Computed values

1. Cu2HfTeSe2 (space group C2/m): DFT (r2SCAN) valence-band separation E_v1 − E_v2 0.42 eV
2. Ba3 O12 Sr1 W2 Zn2 (space group R3m): DFT (r2SCAN) vibrational Helmholtz free energy at 50 K 55 meV atom⁻¹, vibrational Helmholtz free energy at 100 K 53 meV atom⁻¹, vibrational Helmholtz free energy at 200 K 40 meV atom⁻¹, vibrational Helmholtz free energy at 298 K 18 meV atom⁻¹, vibrational Helmholtz free energy at 600 K -86 meV atom⁻¹, vibrational Helmholtz free energy at 1000 K -280 meV atom⁻¹
3. pyrite-type CdS₂, Cd vacancy defect, under the most favorable growth conditions for the defect: r2SCAN with HSE06 band edges (remark: further charges may be stable) energy of formation for net charge -2 with the electron chemical potential at the VBM 1.91 eV
4. Ba1 Fe2 O8 P2 (space group P1), calculated at 600 K: r2SCAN+U median mean free path of heat carriers 4.7 nm, median speed of heat-carrying phonons 2.6 km s⁻¹, κ-weighted median phonon relaxation time 1.9 ps
5. FeNbMoO6 (space group P42nm): r2SCAN+U calculated minimum direct band gap 0.94 eV
6. Bi1 In1 Ni2 Zr2 (space group I4̄2d): r2SCAN+SOC (remark: The undoped crystal's own electrons and holes change the coefficient by 10 μV/K or more up to 10¹⁹ per cm³ at 600 K and up to 10²⁰ at 900 K, and the second set's often at heavier doping and lower temperature too. Those values, of which some even have their sign reversed, hang on the gap, and on giving electrons and holes the same relaxation time. HSE06 gives these bands a gap of 0.50 eV) undoped Seebeck coefficient α at 300 K (scattering rate ∝ DOS) -586 μV/K, undoped Seebeck coefficient α at 600 K (scattering rate ∝ DOS) -356 μV/K, undoped Seebeck coefficient α at 900 K (scattering rate ∝ DOS) -282 μV/K
7. Al1 Sb1 (space group F4̄3m): vdW-DF-cx TO(Γ) frequency 311 1/cm; vs measured: zone-centre TO phonon 319 cm⁻¹ (300 K)
8. Cr1 Ir2 Zn2 (space group I4/mmm): DFT (r2SCAN) magnitude of the Cr spin magnetic moment with spin-orbit coupling 2.41 Bohr magnetons
9. B1 Pt6 Ti2 (space group Fm3̄m): DFT (r2SCAN) average volume per atom 14.7 Å^3/atom
10. Fe6Si2B (space group P-62m), j: 0.6, double counting: fixed, bands: pbesol, kelvin: 600: PBEsol+DMFT at 600 K with J = 0.6 eV and a fixed double counting, paramagnetic paramagnetic DMFT band gap 0.0 eV, correlation-induced mass enhancement calculated with DMFT 2.38, DMFT Sommerfeld coefficient per mole of formula units 146.4 mJ/(mol K²), largest dynamically screened local magnetic moment along a single axis in the paramagnetic phase (DMFT) 1.12 Bohr magnetons, largest unscreened (instantaneous) local moment along one axis within DMFT 1.92 Bohr magnetons
11. Ag1 F16 Ga15 O16 (space group C2), non-spin-polarized: r2SCAN+rVV10 D_calc 5.55 g/cm³, cohesive energy of the solid 4.58 eV/atom
12. C3 K4 N6 Sr1 (space group Im3̄m): r2SCAN+rVV10 bulk modulus 57 GPa
13. Pb6 Rb4 Sb10 Zn7 (space group R3c), temperature: 300: Boltzmann equation in r2SCAN Tr(κ_L)/3 (r2SCAN, T = 300 K) 0.55 W m⁻¹ K⁻¹, minimum principal component of κ_ph(300 K) from the BTE at the r²SCAN level 0.55 W m⁻¹ K⁻¹, max-to-min anisotropy ratio of the phonon thermal conductivity at 300 K from r²SCAN BTE calculations 1.04, mean relative phonon linewidth at 300 K (BTE, r2SCAN) 2.50 %, ratio of coherence conductivity κ_c to total lattice thermal conductivity κ_L at 300 K (BTE with the r2SCAN functional) 22.00 %
14. Cu2 Pd3 Y3 (space group Cmcm): DFT (r2SCAN) Cu-site V_zz 4.69 ×10²¹ V/m², quadrupole asymmetry parameter for copper 0.62, absolute value of the nuclear quadrupole coupling constant of copper 25.0 MHz, maximum copper nuclear quadrupole resonance (NQR) frequency 13.3 MHz
15. Co1 Fe2 Mn1 (space group Fm3̄m): DFT (r2SCAN) E_form 0.04 eV/atom
16. Al1 Co1 Cu1 Hf1 (space group P3̄m1): DFT (r2SCAN) largest sphere-integrated spin magnetic moment 0.99 Bohr magnetons